| formula | symmetry | case | theory | remark | result |
|---|---|---|---|---|---|
| orthorhombic barium yttrium oxide | Cmcm | - | DFT (r2SCAN) | - | square root of the a-axis mean-square displacement of Ba at 298 K 0.074 Å; rms displacement u_rms of Ba along [010] at T = 298 K 0.090 Å; 298 K rms displacement ⟨u_c²⟩^(1/2) of barium atoms 0.085 Å; square root of the a-axis mean-square displacement of Y at 298 K 0.070 Å; rms displacement u_rms of Y along [010] at T = 298 K 0.074 Å; 298 K rms displacement ⟨u_c²⟩^(1/2) of yttrium atoms 0.070 Å |
| triclinic W2NCl8 | P-1 | - | r2SCAN+U+rVV10 | - | elastic constant C24 2.0 GPa; elastic constant C25 -1.7 GPa; elastic constant C26 -3.7 GPa; elastic constant C34 -5.0 GPa; elastic constant C35 -3.5 GPa; elastic constant C36 1.3 GPa |
| monoclinic CsAgHfTe3 | P2_1/m | terbium substituting for silver | DD-RSH-CAM | further charges may be stable; 4f levels left out | double donor level (2+/+) above E_v 0.54 eV; double donor level (2+/+) below E_c 0.42 eV |
| monoclinic Mg5CrAs4 | P2_1/m | - | r2SCAN+rVV10 | the magnetic order is undecided | net magnetization 0.0 μ_B/atom |
| Ca3YRhO6 | R-3c | at 300 K | DFT (r2SCAN) | - | lattice heat conductivity 3.5 W m⁻¹ K⁻¹; lattice thermal conductivity κ_l in the absence of isotopic disorder 3.5 W m⁻¹ K⁻¹; lattice thermal conductivity at a grain size of 100 nm 3.0 W m⁻¹ K⁻¹; thermal diffusivity of the lattice 1.3 mm²/s; heat capacity at constant volume (C_v) 2.66 MJ/(m³ K); heat-capacity-weighted anharmonic linewidth (% of frequency) 2.7 |
| Pb2YNbO6 | C2/m | on the lattice of Pb2LaNbO6 | DFT (r2SCAN) | - | mean distance to the closest neighbouring atom 2.136 Å; mean Y-site bond distance (CN = 6) 2.319 Å |
| CsCl-type LiAg | Pm-3m | electrons as charge carriers | r2SCAN + spin-orbit coupling | The undoped crystal's own electrons and holes change the coefficient by 10 μV/K or more up to 10²¹ per cm³ at 300 K, up to 10²¹ at 600 K and up to 10²¹ at 900 K, and the second set's often at heavier doping and lower temperature too. Those values hang on the overlap, and on giving electrons and holes the same relaxation time. r2SCAN can close a real gap. HSE06 gives these bands no gap | thermoelectric power (TEP) at 600 K with doping of 1e+18 per cubic centimetre -6 μV K⁻¹; thermoelectric power (TEP) at 600 K with doping of 1e+19 per cubic centimetre -6 μV K⁻¹; thermoelectric power (TEP) at 600 K with doping of 1e+20 per cubic centimetre -6 μV K⁻¹; thermoelectric power (TEP) at 600 K with doping of 1e+21 per cubic centimetre -6 μV K⁻¹ |
| C9H5ClINO | P21/c | - | r2SCAN+rVV10 | - | C 2p electron count per atom (filled states) 2.7; occupied C 2p band center relative to the valence band maximum -4.96 eV; H 1s electron count per atom (filled states) 0.7; occupied H 1s band center relative to the valence band maximum -5.78 eV; O 2p electron count per atom (filled states) 3.9; occupied O 2p band center relative to the valence band maximum -5.90 eV |
| monoclinic Na5Mg2Tl4 | P2/m | - | DFT (r2SCAN) | - | hyperbolic bandwidth 0.00 eV; interband ε_2 averaged over 800–2500 nm 32 |
| ZrSnSSe3 | - | two-dimensional (2D) nanosheet, uniaxially strained in-plane by +2%, normal to a shortest lattice vector | hybrid DFT (HSE06) | doubtful | electron affinity 5.7 eV |
| monoclinic RbPbMoO5 | C2/c | - | DFT (r2SCAN) | - | electric field gradient V_zz at Rb 4.27 ×10²¹ V/m²; asymmetry parameter of the electric field gradient at Rb 0.46; magnitude of the Rb quadrupole coupling constant 13.8 MHz; highest zero-field quadrupole resonance frequency of the Rb nuclei 7.13 MHz; electric field gradient V_zz at Pb -62.0 ×10²¹ V/m²; asymmetry parameter of the electric field gradient at Pb 0.14 |
| orthorhombic BaAu5Ge2 | Immm | - | DFT (r2SCAN) | - | resistivity × MFP, worst axis 24.6 ×10⁻¹⁶ Ω m² |